Simulation summary

According to r2SCAN+SOC, Y$_2$Ag$_2$SiGe [P$\bar{6}$m2, no. 187] (1 + 1 superlattice) has a near-Fermi-level density of states (DOS, window half-width ≈ 0.4 eV) of 0.330 states/eV per atom. According to GGA-PBEsol, TiAl$_3$ [Pm$\bar{3}$m, no. 221] (at 12 GPa) has a lowest Γ-point phonon frequency excluding acoustic modes (imaginary reported as negative) of 300.5 cm⁻¹.